nickel monosilicide (NiSi) (space group I41/amd, no. 141); BLYP; density of states N(E) averaged over approximately EF ± 0.2 eV: 0.562 states/eV per atom; average vF: 4.468 10⁵ m/s
Ni3OF5 (space group Amm2, no. 38); r2SCAN+U; me*: 24.00 m_0
Cs5Rb3Cl8 (space group R-3m, no. 166); r2SCAN+rVV10; calculated E_gap: 5.37 eV
Sr5Ir3O12 (space group P-62m), neutral Ir vacancy, Ir-rich; r²SCAN; unrelaxed defect formation energy: 8.27 eV
Rb2TlHoF6 (space group I4/m, no. 87); r²SCAN; nearest-neighbour bond length d(Ho–F): 2.15 Å; nearest-neighbour bond length d(Tl–F): 2.66 Å; nearest-neighbour bond length d(Rb–F): 2.88 Å
LaPt3P (space group I4mm, no. 107); r²SCAN; calculated E_gap: 0.00 eV [experiment: LaPt3P (antiperovskite-based tetragonal, P4/nmm): band gap = 0 eV (a metal, no gap)]
K2TeI6 (space group P21/c), K vacancy, in equilibrium with the phases into which the crystal would decompose; r2SCAN+rVV10 with HSE06 band edges (remark: further charges may be stable); defect formation energy at the valence band maximum (q = +1): 1.17 eV; defect formation energy at the valence band maximum (q = 0): 1.15 eV; defect formation energy at the valence band maximum (q = -1): 1.62 eV
Zn2Sn3O8 (space group C2/m, no. 12); r²SCAN; conduction-band density-of-states effective mass: 0.25 m_0; Nc at room temperature: 3.1e+18 per cm³; energy difference between the first and second conduction bands: 3.64 eV; hole effective mass: 3.0 m_0; hole DOS effective mass: 6.3 m_0; VB effective density of states at room temperature: 4e+20 per cm³
La4Zn2Ga (space group R-3m, no. 166); r²SCAN; density of states N(E) averaged over approximately EF ± 0.2 eV: 1.030 states/eV per atom; GH: 14.88 GPa; Young's modulus (Voigt–Reuss–Hill average): 39.68 GPa; elastic stiffness constant C11: 64.74 GPa; elastic stiffness constant C12: 36.51 GPa; elastic stiffness constant C13: 18.70 GPa
EuAl2Si2 (space group P-3m1, no. 164); r²SCAN; d ln M/d ln V: 0.02; bulk modulus −V(∂P/∂V): 64.5 GPa
amorphous Ge48Te12Se40; r2SCAN+rVV10 (remark: a learned potential made the glass; this method failed its lab check; its conductivities tend to be low); Allen–Feldman thermal conductivity κAF at T = 100 K: 0.168 W/(m K); Allen–Feldman thermal conductivity κAF at T = 150 K: 0.179 W/(m K); Allen–Feldman thermal conductivity κAF at T = 200 K: 0.184 W/(m K); Allen–Feldman thermal conductivity κAF at T = 250 K: 0.186 W/(m K); Allen–Feldman thermal conductivity κAF at T = 400 K: 0.189 W/(m K); Allen–Feldman thermal conductivity κAF at T = 500 K: 0.190 W/(m K)
MoPt3 (space group I4/mmm, no. 139); EAM (force field); cell volume per atom: 15.4 A^3/atom
Y6Sn2AsTe3 (space group C2/m, no. 12); r2SCAN+rVV10; mean interband ε″ (800–2500 nm): 7.5
tetragonal YSi2(001)/hexagonal MoS2(0001) interface; r2SCAN+rVV10; shortest film–substrate distance: 2.86 Å; interfacial dipole energy: -0.108 eV
ScGa3 (space group R-3m, no. 166); r²SCAN; reflectance at 450 nm: 68 %; reflectance at 550 nm: 69 %; reflectance at 633 nm: 69 %; reflectance at 650 nm: 69 %
Ba8Ag2Sn (space group P1, no. 1); r²SCAN; average Bader volume of Ba: 44.5 Å3; average Bader volume of Ag: 51.4 Å3; average Bader volume of Sn: 61.8 Å3